β′-MoO$_{3}$ | HSE06 | lattice thermal conductivity along the most conductive direction at room temperature from the Boltzmann transport equation with HSE06: 7.51 W/(m·K)